## LiZrRuSb (lithium zirconium ruthenium antimonide) [F-43m]
r²SCAN results
m_e*: 0.57 m_0

## MnFe7 [I4/mmm], (100) surface, 3.9 Å film
HSE results
remark: doubtful: it includes the strain energy of another functional's geometry
surface formation energy: 2.02 J/m2

## Ag (100)/1L-MoSSe (S side down) contact
r2SCAN+rVV10 results
unrelaxed work of adhesion: 0.801 J/m2
monolayer–substrate separation: 2.572 Å
contact work function: 4.361 eV

## Cr2 F1 O3 [Imma]
r2SCAN+U results
C_abs/V of a small sphere in water (400–700 nm): 5.7 μm²/μm³
C_abs/V of a small sphere in water (700–1350 nm): 11 μm²/μm³

## monoclinic B4C (010)/cubic ScPdSb (110) interface
r2SCAN+rVV10 results
interfacial work of separation: 2.81 J/m2
shortest nearest-neighbour distance across the interface: 2.11 Å
potential step due to the interface dipole: 0.31 eV

## Ba2 Ge1 O4 [P21/m]
r²SCAN results
46 component of the elastic stiffness tensor in Voigt notation: -5.9 GPa

## Ag2ZnF5 [Cc]
r²SCAN results
electric field gradient V_zz at Zn: 3.79 ×10²¹ V/m²
EFG asymmetry parameter η at the Zn site: 0.34
Zn quadrupolar coupling constant C_Q (absolute value): 11.2 MHz
frequency of the uppermost Zn NQR line: 3.28 MHz

## Hf2Ni12P7 (hafnium nickel phosphide) [P-6]
r²SCAN results
density of states at the Fermi level: 0.33 per eV per atom